Compound	Symmetry	System	Method	Result
Ni2RhPtGe2	P4mm	-	r²SCAN	field gradient Vzz (Ni) 1.86 ×10²¹ V/m²; field gradient's asymmetry (Ni) 0.40; quadrupole coupling size (Ni) 7.27 MHz; highest NQR line (Ni) 3.73 MHz; field gradient Vzz (Rh) -3.82 ×10²¹ V/m²; field gradient's asymmetry (Rh) 0.00
Er5Au2Sb(1 1 0)	I4/mcm, no. 140	half a plane of Er termination above Au	r²SCAN	work function 3.47 eV